Calculated properties

ZnSc2VO6 [P1]
functional: r2SCAN+U
local magnetic moment on V: 0.75 Bohr magnetons

NpS8Tl3U3 [R-3m, no. 166]
functional: r2SCAN+rVV10
local magnetic moment on U: 2.36 Bohr magnetons
local magnetic moment on Np: 3.56 Bohr magnetons

TaV6Ru5 [Immm]
functional: r²SCAN
local magnetic moment on Ta: -0.13 Bohr magnetons

LiCe2Br6 [C2/m]
functional: r2SCAN+rVV10
local magnetic moment on Ce: 1.33 Bohr magnetons

Sr2MnAlO6 [Fm-3m]
functional: r2SCAN+U
local magnetic moment on Mn: 2.48 Bohr magnetons
local magnetic moment on O: 0.18 Bohr magnetons

Br4LiMn [P2/m, no. 10]
functional: r2SCAN+U+rVV10
local magnetic moment on Mn: 4.04 Bohr magnetons

Pb2UF8 [I4/mmm]
functional: r2SCAN+U
local magnetic moment on U: 1.71 Bohr magnetons

H2O5V2 [C2/m, no. 12]
functional: r2SCAN+U+rVV10
local magnetic moment on V: 0.79 Bohr magnetons